Calculated properties

Formula & Symmetry & System & experiment & Method & Remark & Result \\
\hline
Ag$_6$ZnSb & P$\bar{1}$ & - & - & r2SCAN & - & electron occupation of the 4d subshell per silver atom 9.9; Ag 4d-band center vs. E$_F$ (occupied states) -4.92 eV; electron occupation of the 3d subshell per zinc atom 10; Zn 3d-band center vs. E$_F$ (occupied states) -7.54 eV; electron occupation of the 5s subshell per antimony atom 1.8; Sb 5s-band center vs. E$_F$ (occupied states) -9.46 eV \\
dialuminum triselenide & Pna2$_1$ & - & Al2Se3 (defect wurtzite, P63mc): band gap 3.1 eV (300 K) & TASK & - & calculated VBM–CBM gap 2.45 eV \\
CuAu$_2$TaTe$_4$ & P3$_1$ & - & - & AMSET without the carriers' screening of phonons (r2SCAN's bands fitted to HSE06's, with spin-orbit coupling) & - & relative contribution of polar optical phonons to electron scattering in the pure crystal at 600 K 81 %; ratio of the maximum n-type power factor along the best axis to the worst-axis power factor at the same carrier concentration (AMSET, 600 K) 1.2; maximum n-type power factor along the best axis at 600 K (AMSET) 6.3 μW/(cm K²); n-type electrical conductivity from AMSET at a carrier density of 10¹⁹ cm⁻³ and T = 600 K 4 S/cm; electron mobility at n = 10¹⁹ cm⁻³ and 600 K (AMSET) 3 cm2/V·s \\
CoRh$_2$Ge$_4$ & C2/m & - & - & r2SCAN & - & calculated VBM–CBM gap 0.00 eV \\
C14 YOs2 & P63/mmc & - & - & LAK & - & net magnetization 0.24 μ_B/atom \\
K$_3$ZnMn$_2$F$_9$ & P$\bar{3}$m1 & - & - & r2SCAN+U & - & hole eff. mass (ab plane) 16 m_0 \\
Tl$_2$Fe(CO$_3$)$_2$ & C2/m & - & - & r2SCAN+U+rVV10 shifted to the HSE06 gap & - & direct absorption onset at α = 1 μm⁻¹ 3.25 eV; calculated blueshift of the absorption onset from the bandgap 0.28 eV; direct absorption onset at α = 10 μm⁻¹ 4.56 eV; absorption coefficient at 589 nm from direct transitions 0.00 per μm; photovoltaic efficiency limit of a 0.5 μm film from direct optical transitions 2.2 % \\
antifluorite dipotassium telluride(110) & - & terminated by a half-occupied layer of K$_2$Te over K$_2$Te, from the bulk band edges & - & r2SCAN+rVV10 & - & surface ionization energy 4.33 eV \\
Na$_2$PbS$_2$ & P$\bar{3}$m1 & - & - & PET-MAD-S 1.6 (machine-learned potential) & - & lowest Γ-point phonon frequency excluding acoustic modes (imaginary reported as negative) 46.95 cm^-1 \\
CaCuF6 & R-3 & +0.8% biaxial strain in the (0001) plane & - & SevenNet-l3i5 (machine-learned potential) & without LO-TO splitting & highest phonon wavenumber at q = 0 (without LO–TO splitting) 478 cm^-1 \\
Y$_4$FeSb & C2/c & - & - & r2SCAN & - & mean Bader effective charge Q$_B$ of Y 1.12 e; mean Bader effective charge Q$_B$ of Fe -2.30 e; mean Bader effective charge Q$_B$ of Sb -2.17 e \\
thulium oxide (110)/indium phosphide (110) heterointerface & - & - & - & r2SCAN+rVV10 with HSE06 band edges & 4f levels left out & valence band offset E$_v$(film) − E$_v$(substrate) -2.02 eV; conduction band offset E$_c$(film) − E$_c$(substrate) 2.24 eV \\
MnPb$_2$ & I4/mcm & - & - & PBEsol & without LO-TO splitting & highest phonon wavenumber at q = 0 (without LO–TO splitting) 158 cm^-1 \\
YSc$_2$GaN$_4$ & Cm & - & - & r2SCAN & - & formation energy per atom -1.58 eV per atom \\
PtSnS$_4$ & P2/m & - & - & r2SCAN+rVV10 & - & root mean square displacement (RMSD) of Pt along the crystallographic a axis at 298 K 0.062 Å; rms displacement of Pt along the b axis at 298 K 0.060 Å; u$_{rms}$ of Pt along c at 298 K 0.095 Å; root mean square displacement (RMSD) of Sn along the crystallographic a axis at 298 K 0.072 Å; rms displacement of Sn along the b axis at 298 K 0.071 Å; u$_{rms}$ of Sn along c at 298 K 0.124 Å \\
Bi2S6O21 & P-1 & (001) surface, ending in O over O and S & - & r2SCAN & - & surface formation energy 0.11 J/m^2 \\
TaMnFeAl & F-43m & (110) surface, ending in TaMnFeAl over TaMnFeAl & - & r2SCAN & - & local moment on the tantalum atoms nearest the surface 0.68 μB; local moment on the manganese atoms nearest the surface 3.70 μB; local moment on the iron atoms nearest the surface 2.46 μB \\
ScTa3O9 & Pnma & - & - & PBEsol & - & bulk modulus K 147 GPa \\
Y$_6$PdBr$_{10}$ & P$\bar{1}$ & O substitutional on Br, 2i site at (0.45, 0.82, 0.09), under the growth conditions most favorable for the defect & - & r2SCAN+rVV10 with HSE06 band edges & further charges may be stable & E$_f$(q = -1, E$_F$ = E$_{VBM}$) 1.60 eV \\
monoclinic indium(II) selenide & - & Br substitutional on Se, in the growth regime where the defect forms most readily & - & r2SCAN+rVV10 with HSE06 band edges & - & formation energy with the Fermi level at midgap 0.29 eV \\
Ba$_2$CdSe$_2$F$_2$ & P$\bar{4}$m2 & strained +1.2% in shear between [100] and [001] & - & Hartree-Fock & - & median photon energy hν for optical transitions 13.72 eV \\
Ba$_2$LaNbO$_6$ & I4/m & - & - & MN12-SX & - & calculated VBM–CBM gap 4.80 eV \\
Eu$_4$Zn$_7$CuGa$_8$ & I$\bar{4}$2m & - & - & PET-OMat-S (machine-learned potential) & not the ground state & atomic volume 19.8 A^3/atom \\
La2ScAlS6 & P21/c & (10-1) surface, ending in S over S and S & - & r2SCAN & - & surface formation energy 0.72 J/m^2 \\